ZnAl₂TeSe₃ in P1
functional: r2SCAN and r2SCAN+rVV10
electronic permittivity: 6.14
ionic permittivity: 2.60
refractive index: 2.48
birefringence: 0.023
reflectance below the gap: 0.181
electronic polarisability: 26.9 Å³ per formula unit

beta-MoO₃
functional: HSE06
electronic permittivity: 4.87
refractive index: 2.21
birefringence: 0.431
reflectance below the gap: 0.142
electronic polarisability: 7.32 Å³ per formula unit
experiment: MoO3 (Pnma): electronic permittivity 5.7, refractive index 2.3